Computed values

formula	space group	method	result
ScIrSn	P-62m	r²SCAN	plasma frequency 3.19 eV; root-mean-square Fermi velocity 3.89 ×10⁵ m/s; ρ·λ 20.0 ×10⁻¹⁶ Ω m²; smallest intraband plasma frequency 2.97 eV; largest intraband plasma frequency 3.60 eV; ρ × λ (best axis) 15.5 ×10⁻¹⁶ Ω m²
Sc2AgAu	Fm-3m	r²SCAN	plasma frequency 4.80 eV; root-mean-square Fermi velocity 5.25 ×10⁵ m/s; ρ·λ 11.5 ×10⁻¹⁶ Ω m²
CrNi6Ga	P4/mmm	r²SCAN	plasma frequency 3.28 eV; root-mean-square Fermi velocity 2.24 ×10⁵ m/s; ρ·λ 12.9 ×10⁻¹⁶ Ω m²; smallest intraband plasma frequency 2.92 eV; largest intraband plasma frequency 3.45 eV; ρ × λ (best axis) 11.6 ×10⁻¹⁶ Ω m²
Mg3FeO6	R-3	r²SCAN+U	plasma frequency 0.95 eV; root-mean-square Fermi velocity 0.79 ×10⁵ m/s; ρ·λ 46.4 ×10⁻¹⁶ Ω m²; smallest intraband plasma frequency 0.95 eV; largest intraband plasma frequency 0.96 eV; ρ × λ (best axis) 43.9 ×10⁻¹⁶ Ω m²
La3Pd2Ge7	P2/m	r²SCAN	plasma frequency 3.33 eV; root-mean-square Fermi velocity 5.23 ×10⁵ m/s; ρ·λ 24.8 ×10⁻¹⁶ Ω m²; smallest intraband plasma frequency 2.55 eV; largest intraband plasma frequency 3.77 eV; ρ × λ (best axis) 19.1 ×10⁻¹⁶ Ω m²
Y2Zn3Ga2	C2/m	r²SCAN	plasma frequency 4.44 eV; root-mean-square Fermi velocity 6.21 ×10⁵ m/s; ρ·λ 16.0 ×10⁻¹⁶ Ω m²; smallest intraband plasma frequency 3.90 eV; largest intraband plasma frequency 4.91 eV; ρ × λ (best axis) 13.4 ×10⁻¹⁶ Ω m²
BaPd4P2	P42/mnm	r²SCAN	plasma frequency 3.78 eV; root-mean-square Fermi velocity 4.45 ×10⁵ m/s; ρ·λ 16.4 ×10⁻¹⁶ Ω m²; smallest intraband plasma frequency 3.46 eV; largest intraband plasma frequency 4.34 eV; ρ × λ (best axis) 14.8 ×10⁻¹⁶ Ω m²
HfPt2Ga2	Pmmn	r²SCAN	plasma frequency 4.16 eV; root-mean-square Fermi velocity 5.18 ×10⁵ m/s; ρ·λ 16.1 ×10⁻¹⁶ Ω m²; smallest intraband plasma frequency 2.61 eV; largest intraband plasma frequency 4.82 eV; ρ × λ (best axis) 12.2 ×10⁻¹⁶ Ω m²
FeCo5	P-3m1	r²SCAN	plasma frequency 7.33 eV; root-mean-square Fermi velocity 5.58 ×10⁵ m/s; ρ·λ 6.89 ×10⁻¹⁶ Ω m²; smallest intraband plasma frequency 7.24 eV; largest intraband plasma frequency 7.50 eV; ρ × λ (best axis) 6.26 ×10⁻¹⁶ Ω m²
Rh5Zn	C2/m	r²SCAN	plasma frequency 4.59 eV; root-mean-square Fermi velocity 2.94 ×10⁵ m/s; ρ·λ 7.98 ×10⁻¹⁶ Ω m²; smallest intraband plasma frequency 4.06 eV; largest intraband plasma frequency 5.23 eV; ρ × λ (best axis) 6.57 ×10⁻¹⁶ Ω m²
TaCoNiGa	F-43m	r²SCAN	plasma frequency 1.48 eV; root-mean-square Fermi velocity 1.61 ×10⁵ m/s; ρ·λ 44.7 ×10⁻¹⁶ Ω m²
Nb4AuIn	Cmmm	r²SCAN	plasma frequency 4.96 eV; root-mean-square Fermi velocity 5.47 ×10⁵ m/s; ρ·λ 12.3 ×10⁻¹⁶ Ω m²; smallest intraband plasma frequency 3.78 eV; largest intraband plasma frequency 5.65 eV; ρ × λ (best axis) 9.60 ×10⁻¹⁶ Ω m²
Ba2ZnGa4Si3	P-4m2	r²SCAN	plasma frequency 4.75 eV; root-mean-square Fermi velocity 8.50 ×10⁵ m/s; ρ·λ 20.3 ×10⁻¹⁶ Ω m²; smallest intraband plasma frequency 1.30 eV; largest intraband plasma frequency 5.74 eV; ρ × λ (best axis) 14.1 ×10⁻¹⁶ Ω m²
Ti2Mn3Fe	P63/mmc	r²SCAN	plasma frequency 1.92 eV; root-mean-square Fermi velocity 1.66 ×10⁵ m/s; ρ·λ 24.8 ×10⁻¹⁶ Ω m²; smallest intraband plasma frequency 1.71 eV; largest intraband plasma frequency 2.29 eV; ρ × λ (best axis) 18.2 ×10⁻¹⁶ Ω m²
Sc2GaSn3	I41/amd	r²SCAN	plasma frequency 4.50 eV; root-mean-square Fermi velocity 6.31 ×10⁵ m/s; ρ·λ 16.7 ×10⁻¹⁶ Ω m²; smallest intraband plasma frequency 2.84 eV; largest intraband plasma frequency 5.13 eV; ρ × λ (best axis) 13.1 ×10⁻¹⁶ Ω m²
Sc2AuAl	P4/mmm	r²SCAN	plasma frequency 4.21 eV; root-mean-square Fermi velocity 5.15 ×10⁵ m/s; ρ·λ 14.8 ×10⁻¹⁶ Ω m²; smallest intraband plasma frequency 3.95 eV; largest intraband plasma frequency 4.68 eV; ρ × λ (best axis) 11.1 ×10⁻¹⁶ Ω m²
Y8ZnTe4Se3	R-3m	r²SCAN+rVV10	plasma frequency 2.81 eV; root-mean-square Fermi velocity 4.20 ×10⁵ m/s; ρ·λ 28.1 ×10⁻¹⁶ Ω m²; smallest intraband plasma frequency 2.33 eV; largest intraband plasma frequency 3.02 eV; ρ × λ (best axis) 24.4 ×10⁻¹⁶ Ω m²
CoNiP6	C2/m	r²SCAN	plasma frequency 2.52 eV; root-mean-square Fermi velocity 2.70 ×10⁵ m/s; ρ·λ 22.3 ×10⁻¹⁶ Ω m²; smallest intraband plasma frequency 2.13 eV; largest intraband plasma frequency 2.75 eV; ρ × λ (best axis) 19.0 ×10⁻¹⁶ Ω m²
ZrTaZn6	P4/mmm	r²SCAN	plasma frequency 4.21 eV; root-mean-square Fermi velocity 4.81 ×10⁵ m/s; ρ·λ 14.5 ×10⁻¹⁶ Ω m²; smallest intraband plasma frequency 3.88 eV; largest intraband plasma frequency 4.37 eV; ρ × λ (best axis) 13.3 ×10⁻¹⁶ Ω m²
Pd2PtP	Pnma	r²SCAN	plasma frequency 3.41 eV; root-mean-square Fermi velocity 4.20 ×10⁵ m/s; ρ·λ 19.1 ×10⁻¹⁶ Ω m²; smallest intraband plasma frequency 3.23 eV; largest intraband plasma frequency 3.54 eV; ρ × λ (best axis) 18.4 ×10⁻¹⁶ Ω m²
TiWB	Cmcm	r²SCAN	plasma frequency 4.69 eV; root-mean-square Fermi velocity 4.83 ×10⁵ m/s; ρ·λ 11.4 ×10⁻¹⁶ Ω m²; smallest intraband plasma frequency 3.02 eV; largest intraband plasma frequency 5.81 eV; ρ × λ (best axis) 7.60 ×10⁻¹⁶ Ω m²
ErMoC2	Pnma	r²SCAN	plasma frequency 3.34 eV; root-mean-square Fermi velocity 4.07 ×10⁵ m/s; ρ·λ 19.8 ×10⁻¹⁶ Ω m²; smallest intraband plasma frequency 2.76 eV; largest intraband plasma frequency 3.94 eV; ρ × λ (best axis) 15.4 ×10⁻¹⁶ Ω m²
ordered Na1.5Li0.5USe3	C2/m	r²SCAN+rVV10	plasma frequency 0.43 eV; root-mean-square Fermi velocity 1.12 ×10⁵ m/s; ρ·λ 314 ×10⁻¹⁶ Ω m²; smallest intraband plasma frequency 0.11 eV; largest intraband plasma frequency 0.65 eV; ρ × λ (best axis) 148 ×10⁻¹⁶ Ω m²
Ta6GaSb	Pm-3	r²SCAN	plasma frequency 3.83 eV; root-mean-square Fermi velocity 2.63 ×10⁵ m/s; ρ·λ 10.5 ×10⁻¹⁶ Ω m²